La3Re2O10 (C2/m)
functional: r2SCAN
electric field gradient (EFG) Vzz at rhenium nuclei: 15.8 ×10²¹ V/m²
η of the EFG at Re: 0.15
magnitude of the Re quadrupole coupling constant: 739 MHz
highest NQR transition frequency for Re: 221 MHz

TlCo2PaO6 (Cmcm)
functional: r2SCAN+U
electric field gradient (EFG) Vzz at thallium nuclei: 13.7 ×10²¹ V/m²
η of the EFG at Tl: 0.14
electric field gradient (EFG) Vzz at cobalt nuclei: 7.32 ×10²¹ V/m²
η of the EFG at Co: 0.86
magnitude of the Co quadrupole coupling constant: 74.3 MHz
highest NQR transition frequency for Co: 14.7 MHz